First-principles data

[r²SCAN shifted to the HSE06 gap] CuHfF6 (space group C2/m): onset of direct absorption at 1 per μm = 4.82 eV, calculated onset above band gap = 0.02 eV, onset of direct absorption at 10 per μm = 5.70 eV, direct absorption at 589 nm = 0.00 per μm, efficiency of an ideal solar cell 0.5 μm thick by direct absorption = 0.0 %
[r²SCAN+rVV10 with HSE06 band edges] hexagonal TaB2(10-12)/orthorhombic AgCd2GaS4(100) interface (remark: this method failed a lab check: a barrier's change between two metals on one substrate): electron barrier = 0.443 eV, hole barrier = 1.78 eV
[DFT-HSE06] WPd3 (space group I4/mmm), (100) surface, 7.7 Å film (remark: doubtful: it includes the strain energy of another functional's geometry): surface energy = 2.14 J/m²
[DFT-r2SCAN] FeCo2Ga4 (space group I4/mmm), neutral Co vacancy, 28-atom cell (remark: doubtful): mean outward shift of the defect site's first shell of neighbours = -0.019 Å, largest shift of a host atom = 0.041 Å
[r²SCAN+rVV10 shifted to the HSE06 gap] NpH2Br6 (space group #58): refractive index at 589 nm (along a) = 2.12, refractive index at 589 nm (along b) = 2.06, refractive index at 589 nm (along c) = 1.87
[DFT-r2SCAN] RuPO4 (space group Cmcm): energy above hull = 35 meV/atom, cohesive energy = 5.23 eV/atom, density = 4.97 g/cm³
[r²SCAN+rVV10] Cmcm VB(111) on Pmmn Cu3Al(100): work of separation = 3.45 J/m², shortest distance across = 2.04 Å, contact potential = -0.23 eV
[DFT-r2SCAN] manganese selenide (Mn3Se4) (space group #2) (remark: metallic, and in good metals electrons carry most of the heat): bulk over shear modulus = 1.86, longitudinal sound speed = 3.79 km/s, transverse sound speed = 2.12 km/s, mean sound speed = 2.36 km/s, Debye temperature = 254 K, minimum lattice thermal conductivity = 0.58 W/(m K)
[r²SCAN+rVV10] barium tin oxide (Ba3SnO) (space group #194): magnetic moment = 0.00 μB per atom
[DFT-r2SCAN] ZrHfSrBaO6 (space group #4): field gradient Vzz (Zr) = -0.81 ×10²¹ V/m², field gradient's asymmetry (Zr) = 0.74, quadrupole coupling size (Zr) = 3.45 MHz, highest NQR line (Zr) = 0.954 MHz
[DFT-r2SCAN] lithium actinium niobium oxide (LiAc2NbO6) (space group #14): field gradient Vzz (Nb) = 1.08 ×10²¹ V/m², field gradient's asymmetry (Nb) = 0.97, quadrupole coupling size (Nb) = 8.33 MHz, highest NQR line (Nb) = 1.28 MHz
[DFT-r2SCAN] MgLi2Sr2O2Se2 (space group #139) (remark: without LO-TO splitting): highest zone-center phonon = 528 cm⁻¹
[DFT-r2SCAN] indium aluminum oxide (InAlO) (space group #74): formation energy = -1.14 eV per atom
[r²SCAN+U] stibivanite (VSb2O5) (space group #15), T = 300 K: lattice thermal conductivity (a) = 2.4 W/(m K), lattice thermal conductivity (b) = 0.96 W/(m K), lattice thermal conductivity (c) = 5.1 W/(m K)
[vdW-DF3-opt2] CaZn2N2 (space group P-3m1): volume = 12.2 Å³ per atom
[SevenNet-0 (machine-learned potential)] Hf-Zr-Ga compound HfZrGa2 (space group #5), under biaxial strain of -1.5% in the (100) plane: energy relative to the unstrained cell = 4.120 meV/atom, mean in-plane stress, positive in tension = -2.377 GPa
[DFT-HSE06] KRu(SO4)2 (space group C2/m): calculated band gap = 2.42 eV
[r²SCAN+rVV10] B2 NiMn (space group Pm-3m), +4.5% uniaxial strain along [111]: density of states within about 0.2 eV of the Fermi level = 0.523 states/eV per atom, mean Fermi velocity = 4.287 10⁵ m/s, spin polarisation near the Fermi level = -38.99 %, largest spin moment on one atom = 3.884 μB, energy relative to the unstrained cell = 21.23 meV/atom, uniaxial stress, positive in tension = 11.54 GPa
[DFT-r2SCAN] Mg-Sn compound Mg3Sn4 (space group #166): states at the Fermi level = 0.42 per eV per atom
[r²SCAN+rVV10] non-crystalline 61La2O3-39Al2O3 (mol%) (remark: a learned potential made the glass): electronic dielectric constant = 3.74, static dielectric constant = 19.8
[DFT-r2SCAN] yttrium ruthenium tin boride (Y2Ru5SnB2) (space group #127): reflectance (450 nm) = 42 %, reflectance (550 nm) = 38 %, reflectance (633 nm) = 44 %, reflectance (650 nm) = 45 %
[r²SCAN+SOC] Ca-Mg-Au-In compound CaMgAu4In2 (space group #166), (11-20) slab, 11.9 Å thin film: density of states within about 0.2 eV of the Fermi level = 0.319 states/eV per atom
[r²SCAN+rVV10 shifted to the HSE06 gap] C6H8CdI2N4 (space group #15): refractive index at long wavelengths = 1.85, electronic permittivity = 3.42, refractive index at 589 nm = 1.89, birefringence at long wavelengths = 0.068, birefringence at 589 nm = 0.070, Abbe number = 27
[r²SCAN+rVV10] C14H18ClCuN4S2 (space group P-1): field gradient Vzz (Cu) = 4.52 ×10²¹ V/m², field gradient's asymmetry (Cu) = 0.31, quadrupole coupling size (Cu) = 24.0 MHz, highest NQR line (Cu) = 12.2 MHz, field gradient Vzz (Cl) = 5.99 ×10²¹ V/m², field gradient's asymmetry (Cl) = 0.56